First-principles data

According to r²SCAN+rVV10, Ir(111) on SiO2(101) (α-cristobalite structure) has an interfacial spacing d of 2.41 Å.
According to r²SCAN+rVV10, TiAl(101) on Ca-ended CaZrO3(010) (orthorhombic perovskite structure) has an interfacial spacing d of 2.27 Å.
According to r²SCAN+rVV10, a film of Pt(111) on YTaO₄(1̄11) has an interfacial spacing d of 2.05 Å.
At the r²SCAN+rVV10 level, a film of W(110) on polar orthorhombic hafnia-type ZrO₂(210) shows an interfacial spacing d of 1.88 Å.
According to r²SCAN+rVV10, a film of Pd(111) on Ta₂C(0001) has an interfacial spacing d of 2.23 Å.